Computed values

crystal, symmetry, case, theory, result
AsBiPSbY₄, "P2/m, monoclinic", -, DFT-PBEsol, formation enthalpy -1.34 eV per atom
Hf₃S₅, "C2/c, monoclinic", -, r2SCAN+rVV10, average volume per atom 20.9 A^3/atom
KTlPb2Cl6, R3, -, r2SCAN+rVV10, m*_DOS (electrons) 7.5 m0; effective density of states in the conduction band at 300 K 5.1e+20 per cm³; E_CB2 − E_CB1 0.05 eV; mh* 0.76 m0; effective hole mass for density of states calculations 0.73 m0; effective DOS Nv (T = 300 K) 1.6e+19 per cm³
Ca₂Cu₅Zn₁₂, "R3̄m, rhombohedral", -, DFT (r2SCAN), formation enthalpy -0.21 eV per atom
GeInO₆Ta, "P3̄1c, trigonal", electron transport, r2SCAN+SOC, thermoelectric power at 900 K and a carrier density of 1e+18 cm⁻³ -595 μV K⁻¹; thermoelectric power at 900 K and a carrier density of 1e+19 cm⁻³ -400 μV K⁻¹; thermoelectric power at 900 K and a carrier density of 1e+20 cm⁻³ -230 μV K⁻¹; thermoelectric power at 900 K and a carrier density of 1e+21 cm⁻³ -125 μV K⁻¹
Pd2CuSn, Pmmn, -, DFT (r2SCAN), colour parameter L* 75; CIE 1976 a* coordinate 1; CIE 1976 b* coordinate 7; metric chroma C*ab 7
AlPO4, I-4, electrons, r2SCAN+SOC, thermoelectric power at 600 K and a carrier density of 1e+18 cm⁻³ -509 μV K⁻¹; thermoelectric power at 600 K and a carrier density of 1e+19 cm⁻³ -313 μV K⁻¹; thermoelectric power at 600 K and a carrier density of 1e+20 cm⁻³ -135 μV K⁻¹
Cl₆K₂RbTi, "P1, triclinic", -, r2SCAN+U+rVV10, computed minimum direct band gap 1.84 eV